Computed values

Within r2SCAN, the Mg-Pt-Au-Ga compound Mg3PtAu2Ga3 [P-62m] is found to have an ωp of 5.46 eV, an rms electron group velocity at EF of 7.37 ×10⁵ m/s, an electrical resistivity times electron MFP of 13.8 ×10⁻¹⁶ Ω m², a plasma frequency along the direction where it is lowest of 5.41 eV, a plasma frequency along the direction where it is highest of 5.49 eV and a resistivity–mean free path product along the best axis of 12.8 ×10⁻¹⁶ Ω m².

Within r2SCAN, Sc2MgHfN [P4/mmm] is found to have a hyperbolic window width of 0.00 eV and an average imaginary part of the interband relative permittivity (800–2500 nm) of 19.

Within r2SCAN, EuO8P2Sn [C2/m] is found to have a net magnetization of 0.58 Bohr magnetons per atom.

Within MS-PBEl, IrRu [P-3m1] is found to have a V/N of 13.7 A^3/atom.

KAgSe [P4/nmm] was studied in r²SCAN + spin-orbit coupling (remark: The undoped crystal's own electrons and holes change the coefficient by 10 μV/K or more up to 10¹⁸ per cm³ at 900 K, and the second set's often at heavier doping and lower temperature too. Those values hang on the gap, and on giving electrons and holes the same relaxation time. r2SCAN usually makes a gap too narrow. HSE06 gives these bands a gap of 1.34 eV), where its intrinsic σ/τ along the a axis at 600 K equals 0.00096 ×10¹⁸ per Ω m s, its intrinsic σ/τ along the a axis at 900 K equals 0.031 ×10¹⁸ per Ω m s, its σcc/τ at zero doping and T = 600 K equals 0.00065 ×10¹⁸ per Ω m s and its σcc/τ at zero doping and T = 900 K equals 0.022 ×10¹⁸ per Ω m s.

the Hf-Zr-Ta-Fe compound Hf2ZrTaFe8 [P3m1] was studied in r²SCAN + spin-orbit coupling, where its MAE per unit volume equals 0.33 MJ/m³, its magnetic anisotropy energy (MAE) equals 0.045 meV per magnetic atom, its magnetic anisotropy field HK equals 0.81 T, its hardness parameter κ equals 0.63, its theoretical maximum energy product equals 211 kJ/m³ and its μ₀M_spin equals 1.03 T.

The v_{Ag}⁰ defect in potassium silver chloride KAgCl3 [C2/c] (supercell of 30 atoms) was studied in PBEsol (remark: doubtful), where its total magnetization of the cell equals 1 μ_B and its largest local spin magnetic moment μ_spin equals 0.132 μ_B.

BeZn3Te3S [R3m] was studied in PET-OMAD-S (machine-learned potential), where its Voigt–Reuss–Hill shear modulus equals 27.25 GPa, its Hill-averaged Young's modulus equals 70.43 GPa, its elastic stiffness c11 equals 98.81 GPa, its elastic stiffness c12 equals 40.32 GPa, its elastic stiffness c13 equals 30.77 GPa and its elastic stiffness c33 equals 107.0 GPa.

Within r²SCAN+rVV10, the barium bismuth sulfide Ba2BiS3 [Immm] is found to have a nearest-neighbour Bi–S distance of 2.65 Å and a nearest-neighbour Ba–S distance of 3.09 Å.

Within r2SCAN, the (110) surface plane of zirconium sulfide Zr3S [P42/n] is found to have a surface energy σ of 1.55 J m⁻².

Within r²SCAN0, the magnesium aluminum oxide MgAl6O10 [Cm] (remark: without LO-TO splitting) is found to have a top zone-centre optical mode of 951 cm-1.

C4H6ClLiO6 [P-1] was studied in r²SCAN+rVV10, where its vibrational free energy at 50 K equals 182 meV per atom, its vibrational free energy at 100 K equals 180 meV per atom, its vibrational free energy at 200 K equals 172 meV per atom, its vibrational free energy at 298 K equals 161 meV per atom, its vibrational free energy at 600 K equals 104 meV per atom and its vibrational free energy at 1000 K equals -12 meV per atom.